DFT results

Compound & Symmetry & Theory & Result \\
\hline
CaNi$_4$Ga & Cmmm & DFT-r2SCAN & interband ε2 (3 eV) 9.8; interband ε2 (5 eV) 5.2 \\
LaPt2Ga & Pnma & DFT-r2SCAN & interband ε2 (3 eV) 14; interband ε2 (5 eV) 8.2 \\
Y2Ir3Ge5 & Ibam & DFT-r2SCAN & interband ε2 (0.5 eV) 60; interband ε2 (0.75 eV) 31; interband ε2 (1 eV) 20; interband ε2 (1.25 eV) 19; interband ε2 (1.5 eV) 20; interband ε2 (2 eV) 13 \\
Sr2AgZn4In3 & P-4m2 & DFT-r2SCAN & interband ε2 (0.5 eV) 80; interband ε2 (0.75 eV) 37; interband ε2 (1 eV) 26; interband ε2 (1.25 eV) 21; interband ε2 (1.5 eV) 19; interband ε2 (2 eV) 20 \\
TiAg$_3$Zn$_{12}$ & P4/mmm & DFT-r2SCAN & interband ε2 (0.5 eV) 102; interband ε2 (0.75 eV) 80; interband ε2 (1 eV) 66; interband ε2 (1.25 eV) 53; interband ε2 (1.5 eV) 44; interband ε2 (2 eV) 33 \\
Mg$_2$TiRh$_4$Ga & P4/mmm & DFT-r2SCAN & interband ε2 (3 eV) 17; interband ε2 (5 eV) 9.0 \\
Ca$_3$Ag$_2$Zn & Cmmm & DFT-r2SCAN & interband ε2 (0.5 eV) 22; interband ε2 (0.75 eV) 10; interband ε2 (1 eV) 5.1; interband ε2 (1.25 eV) 2.8; interband ε2 (1.5 eV) 2.8; interband ε2 (2 eV) 6.3 \\
SrRh$_6$Ge$_3$Si & P$\bar{6}$m2 & DFT-r2SCAN & interband ε2 (0.5 eV) 38; interband ε2 (0.75 eV) 44; interband ε2 (1 eV) 39; interband ε2 (1.25 eV) 27; interband ε2 (1.5 eV) 27; interband ε2 (2 eV) 22 \\